crystal; space group; system; functional; remark; substitution energy E_sub [eV]
Ti3Co2; P4/mmm; Ir substituting for Co (13-fold site), 1 in 16; SevenNet-0 (machine-learned potential); -; -0.85
MgSc4PdCu2; R-3m; indium dopant on a palladium site, 1 in every 4 substituted; DFT-HSE06; doubtful: it includes the strain energy of another functional's geometry; 1.25